Formula  Symmetry  System  Theory  Remark  Result
Na₃VO₂(HIO₆)·5H₂O  P-1  -  r2SCAN+rVV10  -  electrons per atom (filled shells, O 2p) 5.0; band centre from the valence band top (filled shells, O 2p) -2.43 eV
Cs2Pd3Se4  Fmmm  -  r2SCAN+rVV10  -  volume 28.2 Å³ per atom
Ba₂YbCmO₆  Fm-3m  -  r2SCAN  -  volume 16.1 Å³ per atom
C₂HgN₂S₂  C2/m  at a pressure of 2 GPa  LDA  -  lowest optical phonon at the zone centre (negative if imaginary) 37.35 cm⁻¹
In₄NPAs₂  P3m1  -  LDA  doubtful: it includes the strain energy of another functional's geometry  formation energy -0.08 eV per atom
Li₃SrCuS₃  R3m  -  r2SCAN  -  shear modulus 38 GPa; Young's modulus 92 GPa
RbK4I4Br  I4/m  -  r2SCAN+rVV10  -  energy above hull 8 meV/atom; cohesive energy 2.93 eV/atom; density 3.24 g/cm³; formation energy with spin-orbit coupling -1.734 eV/atom
amorphous B₅N₁₈Si₇₇ (density 2.387 g/cm³)  -  -  r2SCAN+rVV10  a learned potential made the glass; this method failed its lab check; its conductivities tend to be low  Allen-Feldman thermal conductivity (100 K) 0.435 W/(m K); Allen-Feldman thermal conductivity (150 K) 0.591 W/(m K); Allen-Feldman thermal conductivity (200 K) 0.684 W/(m K); Allen-Feldman thermal conductivity (250 K) 0.740 W/(m K); Allen-Feldman thermal conductivity (400 K) 0.815 W/(m K); Allen-Feldman thermal conductivity (500 K) 0.836 W/(m K)
Zr₃MnPd₁₂  P4/mmm  -  r2SCAN  -  electrons per atom (filled shells, Zr 4d) 2.8; band centre from the Fermi level (filled shells, Zr 4d) -3.21 eV; electrons per atom (filled shells, Mn 3d) 5.4; band centre from the Fermi level (filled shells, Mn 3d) -3.00 eV; electrons per atom (filled shells, Pd 4d) 9.3; band centre from the Fermi level (filled shells, Pd 4d) -3.08 eV
Zn₂SnSiP₄  I-4  -  DD-RSH-CAM with spin-orbit coupling  -  theoretical excess of the least direct gap over the band gap by DD-RSH-CAM 0.16 eV
Ta₃Nb₂Ru₃  Cmmm  -  r2SCAN  -  density 13.20 g/cm³; mean distance to the nearest neighbour 2.733 Å; lattice constant a 6.385 Å; lattice constant b 8.957 Å; lattice constant c 4.539 Å; mean distance from the Ta site to its first shell of neighbours 2.905 Å
Mg₂HgSe₃(110)  Cmc2₁  -  r2SCAN  -  surface energy 0.33 J/m²
K₂TaSBr₅  I4mm  -  PBEsol  doubtful  mean electron effective mass 0.96 electron masses
ordered Sc₀.₅Ga₀.₅N  P3m1  -  r2SCAN  -  theoretical band gap 2.56 eV
RaYF₅  C2/c  -  r2SCAN shifted to the HSE06 gap  -  onset of direct absorption at 1 per μm 9.26 eV; theoretical onset above band gap 0.11 eV; onset of direct absorption at 10 per μm 10.04 eV; direct absorption at 589 nm 0.00 per μm; efficiency of an ideal solar cell 0.5 μm thick by direct absorption 0.0 %
Hf₄S₅  I4/m  -  r2SCAN+rVV10  -  net magnetic moment 0.00 μB per atom